First-principles data

1. CdPbSeTe (P3m1): RPBE volume of the conventional unit cell 164.5 Å³, number of atoms in the cell 4, volume per atom 41.12 Å³
2. MgGeAs2 (I-42d): r²SCAN volume of the conventional unit cell (Z = 4) 395.5 Å³